DFT results

CaMg4Ge2 (space group P42/mnm) by r2SCAN meta-GGA -> optical dielectric constant (real part, 633 nm) 7.9, ε″(633 nm) 27
CHCl3 (space group Pnma) by r²SCAN+rVV10 -> shear elastic modulus 6 GPa, Young's modulus 14 GPa
trigonal AuCu2Sn2 (space group P3m1, no. 156), P = 3 GPa by GGA-PBEsol -> volume per atom 18 Å³/atom
monoclinic AuPdV (space group C2/c, no. 15) by r2SCAN meta-GGA -> mean atoms-in-molecules (AIM) charge on V 1.17 e, mean atoms-in-molecules (AIM) charge on Pd -0.46 e, mean atoms-in-molecules (AIM) charge on Au -0.70 e
ScZrRuCo (space group P4mm) by optPBE-vdW -> C13 81.54 GPa, C33 257.7 GPa, C44 50.24 GPa, Poisson's ratio from the Hill-averaged bulk and shear moduli 0.304, longitudinal acoustic velocity (polycrystalline average) 5.593 km s⁻¹, polycrystalline transverse sound velocity 2.968 km s⁻¹
hexagonal Cd2Er (space group P6/mmm, no. 191) by r2SCAN meta-GGA -> reflectance at 450 nm 43 %, reflectance at 550 nm 48 %, reflectance at 633 nm 59 %, reflectance at 650 nm 60 %
Pm-3m BaZrO3(110) on Cc Cu2SiS3(010) by r²SCAN+rVV10 with HSE06 band edges -> valence band discontinuity ΔE_v (positive if higher in BaZrO3) -2.91 eV, conduction band discontinuity ΔE_c (positive if higher in BaZrO3) -0.739 eV
cubic MoV4W (space group F-43m, no. 216) by LDA+SOC -> DOS within ~0.2 eV of E_F 0.634 states/eV per atom